First-principles data

Zn₃S₂Te [Imm2]; PET-OMAD-S (machine-learned potential); volume of the unit cell (12 atoms): 261.9 Å³
NaC [Fm-3m]; DFT-LDA; volume of the unit cell: 119.5 Å³; number of atoms in the cell: 8; volume per atom: 14.94 Å³
TaN [P6₃/mmc]; r2SCAN meta-GGA; volume of the unit cell (Z = 2): 42.97 Å³
RbCuAuCl6 [P1]; r2SCAN+U+rVV10; volume of the unit cell: 245.6 Å³; number of formula units Z: 1
Zr₃Co₃GaSi₂ [P-62m]; r2SCAN meta-GGA; volume of the unit cell (Z = 1): 138.1 Å³
NiCu₂Ag [P4/mmm]; DFT-LDA; volume of the unit cell: 47.92 Å³; number of atoms in the cell: 4
Li₂La₂Ge₃ [Cmcm]; r2SCAN meta-GGA; volume of the unit cell (28 atoms): 609.0 Å³
KSr₆ [R-3]; r2SCAN meta-GGA; volume of the unit cell (hexagonal axes): 1223 Å³; number of formula units Z: 3
GaGeSb [P-3m1]; SevenNet-l3i5 (machine-learned potential); volume of the unit cell (6 atoms): 164.5 Å³; volume per atom: 27.41 Å³
Mg₄Au₃Al [R-3m]; SevenNet-l3i5 (machine-learned potential); volume of the unit cell (hexagonal axes, Z = 3): 439.0 Å³; volume per atom: 18.29 Å³
PbHgZn₂Te₄ [P3m1]; HSE06 hybrid DFT; volume of the unit cell: 276.8 Å³; number of atoms in the cell: 8
YSc₂AlN₄ [P2/m]; r2SCAN+rVV10; volume of the unit cell: 92.42 Å³; number of formula units Z: 1